First-principles data

When a neutral C-on-N antisite in Hf2Zr2C3N in R3m (32-atom cell) is calculated with r²SCAN, the electronic density of states near the Fermi level (within about 0.4 eV) is 0.135 states/eV per atom.

When CdZn2S2Se in I-4m2 is calculated with LDA, the volume is 21.1 Å3/atom.